DFT-HSE06 run on tetragonal AuPdAgF6 in No. 102 finished: calculated bandgap energy = 1.2 eV
DFT-r2SCAN run on KEu(SeO3)2 in C2/c finished: μ_Eu = 6.02 Bohr magnetons
DFT-r2SCAN run on corundum alumina, zirconium diffusing interstitially, q=+2 finished: migration energy along [0 0 1] = 2.94 eV, upper-bound migration barrier for 3D percolation = 3.30 eV
r2SCAN+U run on monoclinic UCs2Br4F2 in No. 12 finished: valence-band effective DOS at 300 K = 1.4e+20 cm^-3, energy separation to the next valence band of the same spin = 0.19 eV, absolute energy difference between the majority- and minority-spin VBMs = 1.08 eV
DFT-r2SCAN run on Sc4SiSe3 in I4/mmm finished: worst-axis ρ_0λ = 27.2 ×10⁻¹⁶ Ω m²
r2SCAN + spin-orbit coupling run on triclinic Mo4SrBa3O16 in No. 1, n-type carriers finished: (S²σ/τ)_max at T = 300 K = 5.7 ×10¹⁰ W/(m K² s)
r2SCAN+U run on Ba7Fe(BO3)6 in R-3 finished: average Ba Bader charge = 1.63 e, average Fe Bader charge = 2.00 e, average B Bader charge = 2.39 e, average O Bader charge = -1.54 e
DFT-r2SCAN run on tetragonal GaNi3Ca2Ge4 in No. 115 finished: electronic density of states at the Fermi level N(E_F) = 0.40 per eV per atom
DFT-r2SCAN run on tetragonal Cu3Ba2O4Cl2 in No. 139 finished: bulk modulus K = 57 GPa
DFT-r2SCAN run on trigonal PbTlHf4B6 in No. 156 finished: formation energy per atom = -0.8 eV/atom
DFT-r2SCAN run on tetragonal SnInRh in No. 139 (remark: metallic, and in good metals electrons carry most of the heat) finished: K/G = 2.19, longitudinal wave velocity = 4.26 km/s, sound velocity v_T (shear mode) = 2.27 km/s, mean sound velocity v_m = 2.54 km/s, Debye temperature = 273 K, minimum lattice contribution to the thermal conductivity = 0.64 W/m·K
DFT-r2SCAN run on orthorhombic Al5Cu3 in No. 42 finished: electron-phonon coupling constant λ = 0.351, conduction-electron mean free path at 300 K = 14.46 nm
DFT-r2SCAN run on rhombohedral Cd4Se3Te in No. 166 finished: lowest optical phonon frequency at Γ (imaginary shown as negative) = 26.28 cm^-1
r2SCAN+U run on triclinic CaFe2Se4O12 in No. 1 finished: T_CW = -57 K
DFT-r2SCAN run on antifluorite magnesium plumbide finished: shear modulus = 32.9 GPa, Young's modulus E = 78.3 GPa, Poisson's ratio ν = 0.19, density ρ = 5.33 g/cm^3, bulk modulus B = 42.1 GPa, universal anisotropic index = 0.08 [expt.: shear modulus = 28.3 GPa, Young's modulus = 68.2 GPa, Poisson's ratio = 0.21, density = 5.1 g/cm³ (antifluorite), bulk modulus = 38.6 GPa (Voigt average from measured stiffnesses)]
r2SCAN+rVV10 run on Y2ScSe4 in Imma finished: formation energy per atom = -2.1 eV/atom
HSE06 + spin-orbit coupling run on monoclinic Bi3O4Cl in No. 15, hole transport finished: S at carrier concentration 1e+18 cm⁻³ and T = 300 K = 687 μV/K, S at carrier concentration 1e+19 cm⁻³ and T = 300 K = 488 μV/K, S at carrier concentration 1e+20 cm⁻³ and T = 300 K = 290 μV/K, S at carrier concentration 1e+21 cm⁻³ and T = 300 K = 97 μV/K
DFT-HSE06 run on monoclinic Ba2AsP in No. 8 finished: calculated bandgap energy = 0.4 eV
DFT-r2SCAN run on tetragonal Ni2MnCr in No. 119 finished: magnitude of the Mn quadrupole coupling constant = 5.61 MHz, highest NQR transition frequency for Mn = 1.68 MHz
DFT-HSE06 run on L12 Pd3Cr in No. 221 (remark: not the ground state) finished: lowest optical phonon frequency at Γ (imaginary shown as negative) = 133.7 cm^-1
r2SCAN with HSE06 band edges run on β-NaFeO2-type zinc germanium nitride, nitrogen-on-germanium antisite defect, in equilibrium with the phases into which the crystal would decompose finished: defect formation energy with E_F halfway between the VBM and CBM = 7.75 eV
DFT-r2SCAN run on PtAgAu4 in Cmmm finished: elastic tensor component C11 = 188 GPa, elastic tensor component C12 = 151 GPa, elastic tensor component C13 = 133 GPa, elastic tensor component C22 = 181 GPa, elastic tensor component C23 = 156 GPa, elastic tensor component C33 = 189 GPa
DFT-r2SCAN run on monoclinic MoAgO3F in No. 11 finished: elastic tensor component C44 = 5.3 GPa, elastic tensor component C55 = 2.7 GPa, elastic tensor component C66 = 31.8 GPa, elastic tensor component C15 = -1.3 GPa, elastic tensor component C25 = -0.1 GPa, elastic tensor component C35 = 2.9 GPa
DFT-r2SCAN run on monoclinic CuKH2 in No. 12, +3% uniaxial strain along [001] finished: ε(0) = 9
DFT-r2SCAN run on orthorhombic ditungsten carbide (W2C) in No. 60, (111)-oriented surface finished: surface energy γ = 2.8 J/m2
DFT-r2SCAN run on amorphous O66.67Hf16.67Si16.67, titanium incorporated on the silicon site, mean over sites (remark: the same calculation in HSE06 failed its lab check; a learned potential made the glass) finished: (+1/0) level relative to the valence band maximum = -0.01 eV, acceptor ionization energy (0/-1) = 4.16 eV, (-1/-2) level relative to the valence band maximum = 4.27 eV, (0/-2) level relative to the valence band maximum = 4.22 eV
r2SCAN+rVV10 with HSE06 band edges run on SrMg2As2(0001) covered by neodymium nitride (100) (remark: 4f levels left out) finished: barrier height for holes going from NdN to SrMg2As2 = -0.74 eV, barrier height for electrons going from SrMg2As2 to NdN = -2.11 eV
DFT-r2SCAN run on Zr2Pt2Ge in P4/mbm finished: Zr-4d N(E_F) per eV per Zr atom = 0.53, Pt-5d N(E_F) per eV per Pt atom = 0.14, Ge-4s N(E_F) per eV per Ge atom = 0.046, Ge-4p N(E_F) per eV per Ge atom = 0.25
DFT-r2SCAN run on Nb3VRu4 in P4/mmm finished: lightness in the CIE L*a*b* color space = 82, CIE 1976 a* coordinate = -1, CIE 1976 b* coordinate = -3, C* = 3
DFT-r2SCAN run on hexagonal Fe3MnMo2 in No. 194 finished: magnetic moment = 0.6 μ_B/atom
DFT-r2SCAN run on Cu2Mg7O9 in P-1 finished: band-gap shift per unit pressure = -13.2 meV/GPa, calculated change in band gap per unit volumetric strain = 2.08 eV, calculated volume deformation potential of the minimum direct band gap = 1.80 eV, d ln M/d ln V = 0.09, bulk modulus B = 157 GPa
DFT-r2SCAN run on D03 Fe3Co in Fm-3m finished: 1D u_rms(Fe) at 298 K = 0.060 angstrom, 1D u_rms(Co) at 298 K = 0.060 angstrom